First-principles data

1. Na2B2S5 in Pnma: DFT-r2SCAN rms displacement at 298 K (S, a) 0.148 Å, rms displacement at 298 K (S, b) 0.198 Å, rms displacement at 298 K (S, c) 0.151 Å
2. WTe2 (tungsten(IV) telluride) in R3m: r2SCAN+rVV10 rms displacement at 298 K (W, c) 0.083 Å, rms displacement at 298 K (W, perpendicular to c) 0.076 Å, rms displacement at 298 K (Te, c) 0.090 Å, rms displacement at 298 K (Te, perpendicular to c) 0.079 Å
3. Sr3GeO in Pnma: r2SCAN+rVV10 rms displacement at 298 K (Sr, a) 0.113 Å, rms displacement at 298 K (Sr, b) 0.109 Å, rms displacement at 298 K (Sr, c) 0.109 Å, rms displacement at 298 K (Ge, a) 0.111 Å, rms displacement at 298 K (Ge, b) 0.106 Å, rms displacement at 298 K (Ge, c) 0.106 Å
4. Ba4CoNbO8 in Cmmm: r2SCAN+U rms displacement at 298 K (Ba, a) 0.086 Å, rms displacement at 298 K (Ba, b) 0.074 Å, rms displacement at 298 K (Ba, c) 0.086 Å, rms displacement at 298 K (Co, a) 0.072 Å, rms displacement at 298 K (Co, b) 0.071 Å, rms displacement at 298 K (Co, c) 0.072 Å
5. Ag2SnGeS4 in Pmn2_1: DFT-r2SCAN rms displacement at 298 K (Ge, a) 0.098 Å, rms displacement at 298 K (Ge, b) 0.119 Å, rms displacement at 298 K (Ge, c) 0.122 Å, rms displacement at 298 K (S, a) 0.121 Å, rms displacement at 298 K (S, b) 0.133 Å, rms displacement at 298 K (S, c) 0.141 Å
6. RbLi6(BO3)2F in Pnma: DFT-r2SCAN rms displacement at 298 K (Rb, a) 0.139 Å, rms displacement at 298 K (Rb, b) 0.134 Å, rms displacement at 298 K (Rb, c) 0.164 Å, rms displacement at 298 K (Li, a) 0.110 Å, rms displacement at 298 K (Li, b) 0.121 Å, rms displacement at 298 K (Li, c) 0.106 Å
7. BaCaAg2P2 in P-3m1: DFT-r2SCAN rms displacement at 298 K (P, c) 0.129 Å, rms displacement at 298 K (P, perpendicular to c) 0.086 Å
8. MgP in P4_2/mnm: DFT-r2SCAN rms displacement at 298 K (Mg, c) 0.091 Å, rms displacement at 298 K (Mg, perpendicular to c) 0.109 Å, rms displacement at 298 K (P, c) 0.097 Å, rms displacement at 298 K (P, perpendicular to c) 0.097 Å